First-principles data

| Formula | Space group | System | Functional | Remark | Result |
|---|---|---|---|---|---|
| tetragonal Sc₂Y₂Ge₂N | I4/mmm, #139 | - | r2SCAN | - | 11 component of the elastic stiffness tensor in Voigt notation 209 GPa; 12 component of the elastic stiffness tensor in Voigt notation 54.0 GPa; 13 component of the elastic stiffness tensor in Voigt notation 50.6 GPa; 33 component of the elastic stiffness tensor in Voigt notation 171 GPa; 44 component of the elastic stiffness tensor in Voigt notation 51.9 GPa; 66 component of the elastic stiffness tensor in Voigt notation 91.1 GPa |
| ZnMnS2 | P3m1 | - | r²SCAN+rVV10 | - | volume 20.3 Å³/atom |
| Rh5Sb | Cmmm | - | r2SCAN | - | enthalpy of formation -0.13 eV/atom |
| Bi (0001)/LaScO₃ (001) | - | - | r²SCAN+rVV10 | this method failed a lab check: a work of adhesion's change between two substrates | interface separation energy 0.380 J/m2; adhesion energy Wad (capped at twice the metal's surface energy) 0.382 J/m2; contact angle θ 76.8 deg |
| monoclinic In₂LaSbTe₆ | Pm, #6 | - | rev-vdW-DF2 | doubtful: it includes the strain energy of another functional's geometry | enthalpy of formation -0.50 eV/atom |
| hexagonal Ga₅In₇O₁₈ | P6̄2m, #189 | - | r2SCAN | - | modulus of rigidity (G) 77 GPa; Young modulus 205 GPa |
| FeSi-type ZrSb | - | - | r2SCAN | - | magnitude of e²qQ/h at the Sb site 67.2 MHz; highest ν_NQR(Sb) 20.2 MHz |
| HfGaS | P4/nmm | neutral Ga-on-S antisite, 24-atom cell | PBEsol | - | density of states within about 0.4 eV of the Fermi energy 0.305 states/eV per atom |
| rhombohedral Am₂ON | R3̄m, #166 | - | r2SCAN | - | Am spin moment magnitude (with SOC) 5.63 Bohr magnetons; N spin moment magnitude (with SOC) 0.27 Bohr magnetons; net spin magnetic moment including spin–orbit interaction 12.62 μB per formula unit |
| MgCdSSe | Pmm2 | +0.8% biaxial strain in the (010) plane | HSE06 | - | calculated bandgap energy 2.65 eV |
| non-crystalline 39.9La₂O₃–60.1ZrO₂ (mol%) | - | - | r²SCAN+rVV10 | a learned potential made the glass; this method failed its lab check; its conductivities tend to be low | thermal conductivity (Allen-Feldman, 100 K) 0.423 W/(m·K); thermal conductivity (Allen-Feldman, 150 K) 0.569 W/(m·K); thermal conductivity (Allen-Feldman, 200 K) 0.668 W/(m·K); thermal conductivity (Allen-Feldman, 250 K) 0.734 W/(m·K); thermal conductivity (Allen-Feldman, 400 K) 0.831 W/(m·K); thermal conductivity (Allen-Feldman, 500 K) 0.860 W/(m·K) |
| trigonal SnHfS₃Te | P3m1, #156 | - | vdW-DF3-opt2 | - | enthalpy of formation -0.96 eV/atom |
| trigonal In₂ScN₃ | P3m1, #156 | point defect Vac_In⁰ (site 2 of 2), 24-atom cell | DD-r²SCANH | - | calculated largest spacing between adjacent energy levels near the Fermi level 1.048 eV; calculated occupied-unoccupied gap 1.048 eV; net spin magnetic moment per cell 3 Bohr magnetons; maximum spin magnetic moment on a single atom 0.560 Bohr magnetons |
| monoclinic Ba₂GeTe₂Se₂ | P2₁/m, #11 | - | r²SCAN+rVV10 | - | hull distance 0.0 meV atom⁻¹; crystal binding energy relative to isolated atoms 4.16 eV/atom; density 5.34 g/cm^3; SOC-corrected formation energy -1.450 eV/atom |
| Hf4Co2Ga5 | P2/m | - | r2SCAN | - | N(EF) 0.41 per eV per atom |
| Pd6GaAs | P4/mmm | - | r2SCAN | - | Pd-4d N(EF) per eV per Pd atom 0.41; Ga-4s N(EF) per eV per Ga atom 0.077; Ga-4p N(EF) per eV per Ga atom 0.044; As-4s N(EF) per eV per As atom 0.004; As-4p N(EF) per eV per As atom 0.17 |
| trigonal W₃O₅ | P3̄m1, #164 | - | r2SCAN | - | enthalpy of formation -1.87 eV/atom |
| triclinic Rh₄Ru₃Cr₂ | P1̄, #2 | - | r2SCAN | - | Cr-3d N(EF) per eV per Cr atom 0.79; Ru-4d N(EF) per eV per Ru atom 0.89; Rh-4d N(EF) per eV per Rh atom 0.79 |
| monoclinic Ti₂BaO₅ | C2, #5 | - | r2SCAN | - | gravimetric heat capacity at constant volume (298 K) 0.490 J g⁻¹ K⁻¹ |
| Pm-3m BaMoO3(100) on I4/mmm Ba2SnO4(001) | - | - | r²SCAN+rVV10 | - | minimum interfacial distance 2.06 Å; interface dipole potential step ΔV 2.23 eV |
| orthorhombic C₄H₄AgN₃O₂ | Pca2₁, #29 | - | r²SCAN+rVV10 | - | average electron effective mass 11.00 m0 |
| alpha-AlNaO₂ | - | at 300 K | r2SCAN | - | phonon frequency at 50% of cumulative κ_lat (grain size 100 nm) 230 1/cm; phonon frequency at 90% of cumulative κ_lat (grain size 100 nm) 441 1/cm |
| Pb3O4 | Pbam | - | r2SCAN | - | first-shell O bond distance (max.) 2.536 Å |
| (101̄1) rhombohedral EuCsS₂ surface | R3̄m, #166 | terminated by half a layer of Cs over S | r²SCAN+rVV10 | - | surface energy 0.57 J/m2 |